Nb4Pt in C2/m
functional: PET-OMat-S (machine-learned potential)
unit cell volume (10 atoms): 175.9 Å³

FeCu<sub>2</sub>Sn<sub>4</sub> in #139
functional: r2SCAN+rVV10
cell volume V: 257.7 Å³
number of atoms in the cell: 14

Y<sub>6</sub>RhAu<sub>5</sub> in #71
functional: r2SCAN
volume of the unit cell: 541.2 Å³
number of atoms in the cell: 24

ScTaTiFe<sub>3</sub> in #139
functional: HSE06
unit cell volume: 332.5 Å³
number of formula units Z: 4

LuYO<sub>3</sub> in #156
functional: PBEsol
unit cell volume: 63.56 Å³
number of formula units Z: 1

L12 TiPt<sub>3</sub> in #221
functional: r2SCAN
unit cell volume (Z = 1): 60.27 Å³

Sn<sub>3</sub>S<sub>2</sub>Se in #164
functional: PBEsol
cell volume (6 atoms): 147.2 Å³

Zr<sub>6</sub>ZnSn in #187
functional: r2SCAN
conventional cell volume: 172.4 Å³
number of atoms in the cell: 8
volume per atom: 21.55 Å³

Nb2RuAg3 in P63/mmc
functional: r2SCAN
unit-cell volume (Z = 2): 206.0 Å³

rocksalt zirconium(IV) carbide
functional: r2SCAN+rVV10
volume of the conventional unit cell (8 atoms): 104.0 Å³

Pt2AgB in P-3m1
functional: HSE06
volume of the unit cell: 57.70 Å³
number of formula units Z: 1

MgVPd<sub>2</sub> in #123
functional: r2SCAN
volume of the conventional unit cell: 58.97 Å³
number of atoms in the cell: 4

Sb<sub>14</sub>Te<sub>3</sub> in #164
functional: r2SCAN+D4
conventional cell volume: 592.5 Å³
number of atoms in the cell: 17

W<sub>3</sub>MoSi<sub>8</sub> in #123
functional: r2SCAN
unit cell volume: 160.8 Å³
number of formula units Z: 1
volume per atom: 13.40 Å³

GaAlP<sub>2</sub> in #115
functional: GFN1-xTB (tight binding)
unit cell volume: 87.67 Å³
number of formula units Z: 1
volume per atom: 21.92 Å³

TlCuZrSe<sub>3</sub> in #63
functional: r2SCAN
conventional cell volume (Z = 4): 579.1 Å³
volume per atom: 24.13 Å³

BiPdTe in #156
functional: vdW-DF-cx
volume of the conventional unit cell (3 atoms): 75.72 Å³

SrPdRuGe<sub>2</sub> in #22
functional: HSE06
cell volume V: 384.2 Å³
number of atoms in the cell: 20

Ba<sub>5</sub>Co<sub>2</sub>SbO<sub>10</sub> in #1
functional: PBE+U
volume of the unit cell: 309.6 Å³
number of atoms in the cell: 18
volume per atom: 17.20 Å³

InGaTe<sub>5</sub> in #82
functional: PBEsol
cell volume: 443.7 Å³
number of atoms in the cell: 14

Ba<sub>2</sub>CaSr<sub>3</sub>F<sub>6</sub> in #12
functional: PET-MAD-S 1.6 (machine-learned potential)
cell volume: 622.2 Å³
number of formula units Z: 2

RbTaF<sub>6</sub> (rubidium hexafluorotantalate(V)) in #225
functional: r2SCAN
unit cell volume (32 atoms): 841.6 Å³

B2 LiPd
functional: PBE
unit cell volume: 26.78 Å³
number of formula units Z: 1

Ba<sub>7</sub>ZnNb<sub>16</sub>O<sub>48</sub> in #6
functional: r2SCANh
volume of the unit cell (Z = 1): 990.7 Å³